Crystal & Space group & Case & Method & ρ(300 K) [μΩ-cm] \\
\hline
GdRu2Ge2 & I4/mmm & - & GGA-PBEsol & 22.0 \\
SrAu2Al5 & Immm & - & PBEsol+SOC & 19.0 \\
V2GaC & P6_3/mmc & - & GGA-PBEsol & 18.2 \\
TiAlSi & Cmcm & on the lattice of TiGaSi & GGA-PBEsol & 22.0 \\
ScRh6SiP3 & P-6 & - & GGA-PBEsol & 103.8 \\
AgLaCuGa2 & I-4m2 & on the lattice of MgLaCuGa2 & GGA-PBEsol & 35.8 \\
TiGa2 & I4_1/amd & - & r²SCAN & 21.0 \\
Mo4MgGeC2 & P-6m2 & - & r²SCAN & 36.6 \\
TaW & P2_1/m & - & PBEsol+SOC & 7.6 \\
tau-Co20Al3B6 & - & - & GGA-PBEsol & 69.0 \\